DFT results

At the HSE06 + spin-orbit coupling level, mobile electrons in Cu2ZrTeSeS (space group No. 12) shows a highest power factor over relaxation time (300 K) of 5.2 ×10¹⁰ W/(m K² s), a highest power factor over relaxation time (600 K) of 13 ×10¹⁰ W/(m K² s) and a highest power factor over relaxation time (900 K) of 18 ×10¹⁰ W/(m K² s).
At the HSE06 + spin-orbit coupling level, p-type carriers in indium(II) sulfide (space group No. 139) shows a highest power factor over relaxation time (300 K) of 9.1 ×10¹⁰ W/(m K² s), a highest power factor over relaxation time (600 K) of 28 ×10¹⁰ W/(m K² s) and a highest power factor over relaxation time (900 K) of 58 ×10¹⁰ W/(m K² s).
According to HSE06 + spin-orbit coupling, p-type carriers in rock-salt NaCl (space group No. 225) has a highest power factor over relaxation time (300 K) of 14 ×10¹⁰ W/(m K² s), a highest power factor over relaxation time (600 K) of 42 ×10¹⁰ W/(m K² s) and a highest power factor over relaxation time (900 K) of 63 ×10¹⁰ W/(m K² s).
According to HSE06 + spin-orbit coupling, p-type carriers in ScInTe3 (space group No. 36) has a highest power factor over relaxation time (300 K) of 3.7 ×10¹⁰ W/(m K² s), a highest power factor over relaxation time (600 K) of 11 ×10¹⁰ W/(m K² s) and a highest power factor over relaxation time (900 K) of 19 ×10¹⁰ W/(m K² s).
According to r2SCAN + spin-orbit coupling, p-type carriers in Ca5Te4S (space group No. 71) has a highest power factor over relaxation time (300 K) of 2.8 ×10¹⁰ W/(m K² s), a highest power factor over relaxation time (600 K) of 9.3 ×10¹⁰ W/(m K² s) and a highest power factor over relaxation time (900 K) of 17 ×10¹⁰ W/(m K² s).
According to HSE06 + spin-orbit coupling, holes in YAg2SbS4 (space group P2/m) has a highest power factor over relaxation time (300 K) of 21 ×10¹⁰ W/(m K² s), a highest power factor over relaxation time (600 K) of 57 ×10¹⁰ W/(m K² s) and a highest power factor over relaxation time (900 K) of 91 ×10¹⁰ W/(m K² s).
According to HSE06 + spin-orbit coupling, p-type carriers in lead disulfide (space group No. 205) has a highest power factor over relaxation time (300 K) of 5.4 ×10¹⁰ W/(m K² s), a highest power factor over relaxation time (600 K) of 16 ×10¹⁰ W/(m K² s) and a highest power factor over relaxation time (900 K) of 30 ×10¹⁰ W/(m K² s).
At the HSE06 + spin-orbit coupling level, mobile electrons in Tl3V5O14 (space group No. 157) shows a highest power factor over relaxation time (300 K) of 18 ×10¹⁰ W/(m K² s), a highest power factor over relaxation time (600 K) of 29 ×10¹⁰ W/(m K² s) and a highest power factor over relaxation time (900 K) of 29 ×10¹⁰ W/(m K² s).
At the r2SCAN + spin-orbit coupling level, p-type carriers in SrCaMg2Sn2 (space group No. 156) (remark: The undoped crystal's own electrons and holes change the coefficient by 10 μV/K or more up to 10²⁰ per cm³ at 300 K, up to 10²⁰ at 600 K and up to 10²⁰ at 900 K, and the second set's often at heavier doping and lower temperature too. Those values, of which some even have their sign reversed, hang on the overlap, and on giving electrons and holes the same relaxation time. r2SCAN can close a real gap. HSE06 gives these bands no gap) shows a highest power factor over relaxation time (300 K) of 2.2 ×10¹⁰ W/(m K² s), a highest power factor over relaxation time (600 K) of 8.0 ×10¹⁰ W/(m K² s) and a highest power factor over relaxation time (900 K) of 15 ×10¹⁰ W/(m K² s).
At the HSE06 + spin-orbit coupling level, p-type carriers in SrGe(PO4)2 (space group No. 15) shows a highest power factor over relaxation time (300 K) of 11 ×10¹⁰ W/(m K² s), a highest power factor over relaxation time (600 K) of 24 ×10¹⁰ W/(m K² s) and a highest power factor over relaxation time (900 K) of 30 ×10¹⁰ W/(m K² s).
According to r2SCAN + spin-orbit coupling, mobile electrons in Ba2Ta6O15(TeO3)2 (space group No. 12) has a highest power factor over relaxation time (300 K) of 16 ×10¹⁰ W/(m K² s), a highest power factor over relaxation time (600 K) of 36 ×10¹⁰ W/(m K² s) and a highest power factor over relaxation time (900 K) of 50 ×10¹⁰ W/(m K² s).
At the HSE06 + spin-orbit coupling level, p-type carriers in Rb2HgSnTe4 (space group No. 121) shows a highest power factor over relaxation time (300 K) of 7.9 ×10¹⁰ W/(m K² s), a highest power factor over relaxation time (600 K) of 20 ×10¹⁰ W/(m K² s) and a highest power factor over relaxation time (900 K) of 29 ×10¹⁰ W/(m K² s).
According to HSE06 + spin-orbit coupling, mobile electrons in chalcopyrite lithium aluminum ditelluride has a highest power factor over relaxation time (300 K) of 10 ×10¹⁰ W/(m K² s), a highest power factor over relaxation time (600 K) of 37 ×10¹⁰ W/(m K² s) and a highest power factor over relaxation time (900 K) of 66 ×10¹⁰ W/(m K² s).
According to r2SCAN + spin-orbit coupling, mobile electrons in SrGa4O7 (space group No. 15) has a highest power factor over relaxation time (300 K) of 2.5 ×10¹⁰ W/(m K² s), a highest power factor over relaxation time (600 K) of 7.0 ×10¹⁰ W/(m K² s) and a highest power factor over relaxation time (900 K) of 13 ×10¹⁰ W/(m K² s).
At the r2SCAN + spin-orbit coupling level, p-type carriers in Na2Zn2O3 (space group No. 14) shows a highest power factor over relaxation time (300 K) of 8.6 ×10¹⁰ W/(m K² s), a highest power factor over relaxation time (600 K) of 23 ×10¹⁰ W/(m K² s) and a highest power factor over relaxation time (900 K) of 33 ×10¹⁰ W/(m K² s).
At the HSE06 hybrid DFT level, electrons in Nd2O2(O2) (space group C2/m) shows a highest power factor over relaxation time (300 K) of 8.3 ×10¹⁰ W/(m K² s).
According to HSE06 + spin-orbit coupling, mobile electrons in CaGa2P2 (space group No. 194) has a highest power factor over relaxation time (300 K) of 25 ×10¹⁰ W/(m K² s), a highest power factor over relaxation time (600 K) of 62 ×10¹⁰ W/(m K² s) and a highest power factor over relaxation time (900 K) of 100 ×10¹⁰ W/(m K² s).
At the r2SCAN + spin-orbit coupling level, electrons in BaMg2FeH8 (space group P-3m1) shows a highest power factor over relaxation time (300 K) of 12 ×10¹⁰ W/(m K² s), a highest power factor over relaxation time (600 K) of 32 ×10¹⁰ W/(m K² s) and a highest power factor over relaxation time (900 K) of 54 ×10¹⁰ W/(m K² s).
According to HSE06 + spin-orbit coupling, mobile electrons in AgBS2 (space group No. 161) has a highest power factor over relaxation time (300 K) of 15 ×10¹⁰ W/(m K² s), a highest power factor over relaxation time (600 K) of 21 ×10¹⁰ W/(m K² s) and a highest power factor over relaxation time (900 K) of 21 ×10¹⁰ W/(m K² s).
At the r2SCAN + spin-orbit coupling level, holes in KF (space group Fm-3m) (remark: The holes are so heavy that they may hop rather than move in bands, which the calculation assumes) shows a highest power factor over relaxation time (300 K) of 41 ×10¹⁰ W/(m K² s), a highest power factor over relaxation time (600 K) of 50 ×10¹⁰ W/(m K² s) and a highest power factor over relaxation time (900 K) of 46 ×10¹⁰ W/(m K² s).
At the HSE06 + spin-orbit coupling level, p-type carriers in MgGa2SiN4 (space group No. 121) shows a highest power factor over relaxation time (300 K) of 30 ×10¹⁰ W/(m K² s), a highest power factor over relaxation time (600 K) of 68 ×10¹⁰ W/(m K² s) and a highest power factor over relaxation time (900 K) of 82 ×10¹⁰ W/(m K² s).
At the r2SCAN + spin-orbit coupling level, p-type carriers in ZnBeSe2 (space group No. 33) shows a highest power factor over relaxation time (with a coefficient of at least 100 microvolt per K, 300 K) of 5.5 ×10¹⁰ W/(m K² s).
At the HSE06 + spin-orbit coupling level, mobile electrons in KNaSO4 (space group No. 164) shows a highest power factor over relaxation time (300 K) of 3.1 ×10¹⁰ W/(m K² s), a highest power factor over relaxation time (600 K) of 8.5 ×10¹⁰ W/(m K² s) and a highest power factor over relaxation time (900 K) of 15 ×10¹⁰ W/(m K² s).
At the HSE06 hybrid DFT level, mobile electrons in Li3PrBi2 (space group No. 164) shows a highest power factor over relaxation time (with a coefficient of at least 100 microvolt per K, 300 K) of 8.6 ×10¹⁰ W/(m K² s) and a highest power factor over relaxation time (with a coefficient of at least 100 microvolt per K, 600 K) of 34 ×10¹⁰ W/(m K² s).